Computed values

crystal, space group, method, result
K2SnHfSe4, P2/m, r2SCAN, conventional cell volume (8 atoms) 225.7 Å³; volume per atom 28.21 Å³
K3NbTe2S2, Fmm2, r2SCAN+rVV10, unit cell volume (Z = 4) 1086 Å³
Sc2AgCd, Pmma, PBEsol, unit cell volume 161.9 Å³; number of formula units Z 2
CoCu8, I4/mmm, MEAM (force field), cell volume 212.2 Å³; number of atoms in the cell 18; volume per atom 11.79 Å³
As2CuNiSr2, P-6m2, LDA, conventional cell volume 123.1 Å³; number of formula units Z 1
IrRhAl2, P4/mmm, PBE, cell volume V 54.49 Å³; number of formula units Z 1; volume per atom 13.62 Å³
MoRuTi, P4/nmm, LDA, unit cell volume 85.81 Å³; number of atoms in the cell 6
AgCuRb2Se4Zn2, C2/m, r2SCAN, cell volume V (20 atoms) 538.1 Å³
H16O4P2Si6, P-1, SevenNet-l3i5+D3(BJ) (machine-learned potential), unit cell volume 336.9 Å³; number of atoms in the cell 28; volume per atom 12.03 Å³
BCo3O7Sb, Cm, PBE+U, cell volume V (Z = 4) 582.2 Å³; volume per atom 12.13 Å³
GeIn2O2, P2/m, r2SCAN, unit cell volume (80 atoms) 1543 Å³
NiZn3, Pm-3m, PET-OMat-S (machine-learned potential), cell volume (4 atoms) 52.51 Å³; volume per atom 13.13 Å³